When C₁₀H₆N₂O₆Re₂ [P2₁/m] is calculated with r2SCAN+rVV10, the energy separation ΔE to the next valence band is 0.00 eV.

When MgPdO3 [R3c] is calculated with r2SCAN, the energy separation ΔE to the next valence band is 0.16 eV.

We ran r2SCAN+rVV10 on KAgClF [P6₃mc] and found that its energy separation ΔE to the next valence band is 0.00 eV.

We ran r2SCAN+rVV10 on C10H10Cl2N6O [P-1] and found that its energy separation ΔE to the next valence band is 0.23 eV.

We ran r2SCAN+rVV10 on SrSnF₄ [P4/nmm] and found that its energy separation ΔE to the next valence band is 0.68 eV.

When C₁₇H₁₅NO₃ [P1̄] is calculated with r2SCAN+rVV10, the energy separation ΔE to the next valence band is 0.32 eV.

We ran r2SCAN+rVV10 on C₉H₉N₃O₆RbS₂V [P1̄] and found that its energy separation ΔE to the next valence band is 0.19 eV.

We ran r2SCAN on CaLaF5 [C2/c] and found that its energy separation ΔE to the next valence band is 0.00 eV.

When CoAsO₄ [Imma] is calculated with r2SCAN+U, the energy separation ΔE to the next valence band is 0.00 eV.

When Ca₂InAlSe₅ [Cmc2₁] is calculated with r2SCAN+rVV10, the energy separation ΔE to the next valence band is 0.01 eV.

We ran r2SCAN on Sr(BF₄)₂ [C2/m] and found that its energy separation ΔE to the next valence band is 0.00 eV.

We ran r2SCAN on Sr₂Ta₂O₇ [C2/m] and found that its energy separation ΔE to the next valence band is 0.11 eV.